First-principles data

| Crystal | Symmetry | System | Functional | Result | observed |
|---|---|---|---|---|---|
| CeIr$_2$B$_2$C | #139 | - | r²SCAN | total DOS at the Fermi energy calculated with SOC 0.37 per eV per atom | - |
| Ag2ZnTiTe4 | I-4 | - | HSE | calculated bandgap energy 1.2 eV | - |
| LaIrBN | P4/nmm | - | r²SCAN | minimum B–N interatomic distance 1.49 Å; minimum Ir–B interatomic distance 2.22 Å; minimum La–N interatomic distance 2.50 Å | - |
| Ca$_{24}$Ru$_5$WO$_{36}$ | #2 | - | r²SCAN | shear modulus 48 GPa; tensile modulus 127 GPa | - |
| P6/mmm La10Si8O3(10-10) on P21/c MoO2(10-1) | - | - | r2SCAN+rVV10 | separation work 2.45 J/m^2; closest atomic contact across the interface 1.75 Å; contact potential difference V$_{CPD}$ -1.85 eV | - |
| SrPdNiGa$_5$ | #44 | shear strain of +6.75% between the [100] and [001] directions | MGGAC | DOS near E$_F$ (about ±0.2 eV) 0.282 states/eV per atom | - |
| calcium indium sulfide (CaIn$_2$S$_4$) | #74 | - | r²SCAN | shear modulus 23.2 GPa; tensile modulus 62.5 GPa; transverse contraction ratio 0.35; density ρ 3.90 g cm⁻³; modulus of hydrostatic compression 67.4 GPa; Ranganathan–Ostoja-Starzewski anisotropy index 0.82 | CaIn2S4 (spinel, Fd-3m): density 4.1 g/cm³ |
| K$_3$IrO$_4$ | #13 | - | r²SCAN | density ρ 5.00 g cm⁻³; energy relative to the most stable decomposition products 84 meV per atom; crystal binding energy relative to isolated atoms 3.94 eV per atom | - |
| WPt$_5$ | #65 | - | r²SCAN | single-crystal elastic constant C11 374 GPa; single-crystal elastic constant C12 241 GPa; single-crystal elastic constant C13 219 GPa; single-crystal elastic constant C22 371 GPa; single-crystal elastic constant C23 230 GPa; single-crystal elastic constant C33 364 GPa | - |
| epsilon-indium(II) selenide | - | ε_[0001] = +2.4%, uniaxial | r2SCAN+D3(BJ) | strain energy per atom 1.298 meV per atom; applied uniaxial stress (σ > 0 for tension) 0.554 GPa | - |
| lanthanum tungsten nitride (LaWN$_3$) | #99 | - | r²SCAN | plasma frequency 1.26 eV; √⟨v_F²⟩ 3.42 ×10⁵ m/s; product of resistivity and mean free path 147 ×10⁻¹⁶ Ω m²; smallest principal plasma frequency 0.13 eV; maximum plasma energy ħω_p 1.54 eV; ρλ along the most favorable axis 98.3 ×10⁻¹⁶ Ω m² | - |
| KCrBrCl$_2$ | #123 | - | HSE | calculated bandgap energy 0.0 eV | - |